| Crystal | Space group | Theory | Result |
|---|---|---|---|
| LaUSi2Te6 | P2/c | DFT-PBE | unit cell volume (20 atoms) 782.0 Å³ |
| Tb4YN3 | R-3m | DFT-r2SCAN | unit cell volume (hexagonal axes) 469.9 Å³; number of atoms in the cell 24 |
| Pb3Cd2O8 | C2/m | DFT-r2SCAN | volume of the conventional unit cell (26 atoms) 391.8 Å³ |
| P2Te3 | C2/m | r²SCAN+D3(BJ) | volume of the conventional unit cell 258.6 Å³; number of formula units Z 2 |
| CdSnP2 | R3m | PET-MAD-S 1.6 (machine-learned potential) | conventional cell volume (hexagonal axes, 12 atoms) 309.2 Å³ |
| AuAg4 | I4/m | DFT-r2SCAN | cell volume 173.2 Å³; number of formula units Z 2; volume per atom 17.32 Å³ |
| C11b NbSi2 | I4/mmm | DFT-PBE | volume of the unit cell (Z = 2) 89.04 Å³ |
| 2H-VTe2 | - | r²SCAN+D4 | cell volume V 158.6 Å³; number of formula units Z 2 |